DFT results

We ran HSE06 + spin-orbit coupling on Cu2HgO4 (space group I41/a) and found that its intrinsic carrier concentration at 900 K is 3.5e+16 cm^-3.

When ZrNI (space group R-3m) is calculated with HSE06 + spin-orbit coupling, the intrinsic carrier concentration at 600 K is 2.9e+15 cm^-3 and the intrinsic carrier concentration at 900 K is 1.6e+17 cm^-3.

When Mo3Se4S2 (space group P3m1) is calculated with r²SCAN + spin-orbit coupling (remark: The undoped crystal's own electrons and holes change the coefficient by 10 μV/K or more up to 10¹⁸ per cm³ at 600 K and up to 10¹⁹ at 900 K, and the second set's often at heavier doping and lower temperature too. Those values, of which some even have their sign reversed, hang on the gap, and on giving electrons and holes the same relaxation time. r2SCAN usually makes a gap too narrow. HSE06 gives these bands a gap of 0.83 eV), the intrinsic carrier concentration at 300 K is 1.1e+15 cm^-3, the intrinsic carrier concentration at 600 K is 5.2e+17 cm^-3 and the intrinsic carrier concentration at 900 K is 5.4e+18 cm^-3.

We ran r²SCAN + spin-orbit coupling on NbOI3 (space group C2) (remark: The undoped crystal's own electrons and holes change the coefficient by 10 μV/K or more up to 10¹⁹ per cm³ at 900 K, and the second set's often at heavier doping and lower temperature too. Those values hang on the gap, and on giving electrons and holes the same relaxation time. r2SCAN usually makes a gap too narrow. HSE06 gives these bands a gap of 1.42 eV) and found that its intrinsic carrier concentration at 600 K is 6.8e+16 cm^-3 and its intrinsic carrier concentration at 900 K is 2.2e+18 cm^-3.

We ran HSE06 + spin-orbit coupling on ZrS2 (space group R-3m) and found that its intrinsic carrier concentration at 900 K is 1.2e+16 cm^-3.

When La2Pt2O7 (space group Fd-3m) is calculated with r²SCAN + spin-orbit coupling (remark: The undoped crystal's own electrons and holes change the coefficient by 10 μV/K or more up to 10¹⁹ per cm³ at 900 K, and the second set's often at heavier doping and lower temperature too. Those values, of which some even have their sign reversed, hang on the gap, and on giving electrons and holes the same relaxation time. r2SCAN usually makes a gap too narrow. HSE06 gives these bands a gap of 2.43 eV; The holes are so heavy that they may hop rather than move in bands, which the calculation assumes), the intrinsic carrier concentration at 600 K is 9.1e+15 cm^-3 and the intrinsic carrier concentration at 900 K is 6.4e+17 cm^-3.

We ran r²SCAN+U + spin-orbit coupling on TiNb3O6 (space group R-3) (remark: The undoped crystal's own electrons and holes change the coefficient by 10 μV/K or more up to 10¹⁸ per cm³ at 600 K and up to 10²⁰ at 900 K, and the second set's often at heavier doping and lower temperature too. Those values hang on the gap, and on giving electrons and holes the same relaxation time. HSE06 gives these bands a gap of 1.36 eV) and found that its intrinsic carrier concentration at 600 K is 5.8e+17 cm^-3 and its intrinsic carrier concentration at 900 K is 1.1e+19 cm^-3.

We ran HSE06 + spin-orbit coupling on BaSn2O3 (space group C2/c) and found that its intrinsic carrier concentration at 900 K is 4e+15 cm^-3.

We ran HSE06 + spin-orbit coupling on SrNb8O14 (space group Pbam) and found that its intrinsic carrier concentration at 600 K is 6.7e+16 cm^-3 and its intrinsic carrier concentration at 900 K is 2.2e+18 cm^-3.

When HgCdTe2 (space group P3m1) is calculated with HSE06 + spin-orbit coupling, the intrinsic carrier concentration at 300 K is 1.8e+15 cm^-3, the intrinsic carrier concentration at 600 K is 1.7e+17 cm^-3 and the intrinsic carrier concentration at 900 K is 1.1e+18 cm^-3.

We ran HSE06 + spin-orbit coupling on Cu2CdGeS4 (space group I-42m) and found that its intrinsic carrier concentration at 900 K is 2.1e+15 cm^-3.

When ErP (space group Fm-3m) is calculated with HSE06 hybrid DFT, the intrinsic carrier concentration at 300 K is 2.4e+20 cm^-3, the intrinsic carrier concentration at 600 K is 2.5e+20 cm^-3 and the intrinsic carrier concentration at 900 K is 2.7e+20 cm^-3.

When La4YN5 (space group I4) is calculated with HSE06 + spin-orbit coupling, the intrinsic carrier concentration at 600 K is 5.5e+15 cm^-3 and the intrinsic carrier concentration at 900 K is 2.5e+17 cm^-3.

When ZrBeSi (space group P63/mmc) is calculated with HSE06 + spin-orbit coupling, the intrinsic carrier concentration at 300 K is 3.2e+20 cm^-3, the intrinsic carrier concentration at 600 K is 4.1e+20 cm^-3 and the intrinsic carrier concentration at 900 K is 5.4e+20 cm^-3.

When cubic perovskite CsSnBr3 is calculated with HSE06 + spin-orbit coupling, the intrinsic carrier concentration at 300 K is 7.2e+14 cm^-3, the intrinsic carrier concentration at 600 K is 7e+16 cm^-3 and the intrinsic carrier concentration at 900 K is 5e+17 cm^-3.

We ran HSE06 + spin-orbit coupling on ZnInGaTe4 (space group I-4) and found that its intrinsic carrier concentration at 900 K is 3e+15 cm^-3.